Formula, Functional, Interface energy [J/m²]
Sc3CoC4/ZnO(0001), r2SCAN, -4.98